Computed values

| Compound | Symmetry | lab value | Theory | Result |
|---|---|---|---|---|
| silicon(IV) oxide | No. 36 | SiO2 (amorphous): electron mass 0.5 m_e (film, tunnelling effective mass, thermally grown thin oxide, Fowler-Nordheim tunnelling) | r²SCAN | effective electron mass in the c direction 0.57 m_0; electron effective mass m<sub>e</sub>* along the b direction 0.63 m_0; effective mass of electrons along the crystallographic a axis 0.64 m_0 |
| zinc monosulfide | No. 156 | ZnS (wurtzite, P63mc): electron mass 0.28 m_e (in the basal plane), electron mass 0.28 m_e (along c) | r²SCAN | conduction-band effective mass parallel to the ab plane 0.21 m_0; effective electron mass in the c direction 0.25 m_0 |
| potassium hydrogen phosphoramidate | No. 14 | - | r²SCAN | electron effective mass m<sub>e</sub>* along the b direction 0.52 m_0; effective electron mass in the c direction 0.59 m_0; effective mass of electrons normal to the (100) plane 0.60 m_0 |